With r²SCAN+rVV10, we obtain for Cs4RuO4 (C2/m) a phonon entropy at 50 K of 63.0 J/(mol K), a phonon entropy at 100 K of 144.9 J/(mol K), a phonon entropy at 200 K of 257.4 J/(mol K), a phonon entropy at 298 K of 333.0 J/(mol K), a phonon entropy at 600 K of 479.7 J/(mol K) and a phonon entropy at 1000 K of 592.2 J/(mol K).

With r2SCAN, we obtain for distrontium rhodate (Sr2RhO4) (I41/acd) a phonon entropy at 50 K of 14.0 J/(mol K), a phonon entropy at 100 K of 48.3 J/(mol K), a phonon entropy at 200 K of 116.9 J/(mol K), a phonon entropy at 298 K of 170.8 J/(mol K), a phonon entropy at 600 K of 281.4 J/(mol K) and a phonon entropy at 1000 K of 368.2 J/(mol K).